Computed values

Q: What does DFT-r2SCAN give for As on Te's site next to As on Te's site in zinc-blende CdTe (F-43m) (remark: the host may rearrange around As_Te–As_Te(0); a lower state of As_Te–As_Te(+1) may be missing)?
A: The metastable transition level above valence band (+1/0) is 0.15 eV.

Q: What does DFT-HSE06 give for the (H_{i}–O_{As}) defect complex in zinc-blende aluminum arsenide?
A: The metastable transition level above valence band (+2/+1) is 0.86 eV and the metastable transition level below conduction band (+2/+1) is 1.23 eV.

Task: estimate the DFT-HSE06 result for the (V_{Zr}–F_{O}) defect complex in monoclinic zirconia (P21/c) (remark: the host may rearrange around F_O–v_Zr(0); F_O–v_Zr can rearrange into a lower defect).
Answer: metastable transition level above valence band (0/-1) 1.84 eV and metastable transition level below conduction band (0/-1) 3.37 eV

Q: What does PBE0 give for the (Zr_{Hf}–Ta_{Hf}) defect complex in ferroelectric orthorhombic hafnium oxide?
A: The metastable transition level above valence band (-1/-2) is 5.71 eV and the metastable transition level above valence band (-2/-3) is 5.62 eV.

Q: What does DFT-r2SCAN give for the (Mg_{Hf}–La_{Zr}) defect complex in HfZrO4 (HZO) (Pc) (atomically ordered alloy) (remark: the host may rearrange around La_Zr–Mg_Hf(-1))?
A: The metastable transition level above valence band (-1/-2) is 0.93 eV.

Q: What does DFT-r2SCAN give for the (V_{O}–N_{O}) defect complex in anatase titanium dioxide (I41/amd) (remark: N_O–v_O(+7) may not be converged; a level of N_O–v_O may be missing)?
A: The metastable transition level above valence band (+7/+6) is 1.31 eV.

Task: estimate the DFT-HSE06 result for Ca on Y's site next to N on O's site in cubic Y2O3 (Ia-3) (remark: the host may rearrange around Ca_Y–N_O(+5); Ca_Y–N_O(+5) may not be converged).
Answer: metastable transition level above valence band (+5/+4) 0.33 eV and metastable transition level below conduction band (+5/+4) 5.33 eV

Task: estimate the DFT-HSE06 result for the (O_{N}–O_{N}) defect complex in BN (boron nitride) (F-43m).
Answer: metastable transition level above valence band (+2/+1) 4.76 eV, metastable transition level below conduction band (+2/+1) 1.04 eV, metastable transition level above valence band (+1/0) 3.27 eV and metastable transition level below conduction band (+1/0) 2.53 eV

Task: estimate the DFT-HSE06 result for S on O's site next to Sn on Zn's site in wurtzite ZnO (P63mc).
Answer: metastable transition level above valence band (+1/0) 2.40 eV and metastable transition level below conduction band (+1/0) 0.13 eV

Task: estimate the DFT-r2SCAN result for a vacancy of O next to interstitial H in Si2N2O (Cmc21) (remark: v_O–H_i(+3) is lower with its parts further apart).
Answer: metastable transition level above valence band (+3/+2) -0.14 eV

Task: estimate the DFT-HSE06 result for Bi on Si's site next to interstitial Si in diamond cubic Si (Fd-3m).
Answer: metastable transition level above valence band (+3/+2) 0.34 eV, metastable transition level below conduction band (+3/+2) 0.80 eV, metastable transition level above valence band (+2/+1) 0.29 eV and metastable transition level below conduction band (+2/+1) 0.86 eV

Task: estimate the DFT-r2SCAN result for the (F_{i}–Ge_{Ga}) defect complex in wurtzite gallium nitride (P63mc).
Answer: metastable transition level above valence band (+2/+1) -0.46 eV and metastable transition level above valence band (+1/0) -0.34 eV

Task: estimate the DFT-HSE06 result for the (V_{Zn}–N_{Se}) defect complex in sphalerite zinc selenide (remark: the host may rearrange around N_Se–v_Zn(+1); the host may rearrange around N_Se–v_Zn(0); N_Se–v_Zn can rearrange into a lower defect).
Answer: metastable transition level above valence band (+1/0) 0.82 eV and metastable transition level below conduction band (+1/0) 1.59 eV

Task: estimate the DFT-HSE06 result for the (Si_{N}–Ge_{Si}) defect complex in beta-silicon nitride (remark: Ge_Si–Si_N(0) can rearrange into a lower defect; Ge_Si–Si_N can rearrange into a lower defect).
Answer: metastable transition level above valence band (0/-1) 2.16 eV and metastable transition level below conduction band (0/-1) 3.61 eV

Task: estimate the DFT-HSE06 result for the (V_{La}–Ge_{La}) defect complex in A-lanthanum oxide (remark: the host may rearrange around Ge_La–v_La(0); Ge_La–v_La can rearrange into a lower defect).
Answer: metastable transition level above valence band (0/-1) 1.67 eV and metastable transition level below conduction band (0/-1) 3.64 eV

Task: estimate the DFT-HSE06 result for Al on Zn's site next to a vacancy of S in zinc-blende ZnS (F-43m).
Answer: metastable transition level above valence band (+3/+2) 1.06 eV, metastable transition level below conduction band (+3/+2) 2.32 eV, metastable transition level above valence band (+2/+1) 0.89 eV, metastable transition level below conduction band (+2/+1) 2.48 eV, metastable transition level above valence band (+1/0) 2.60 eV and metastable transition level below conduction band (+1/0) 0.78 eV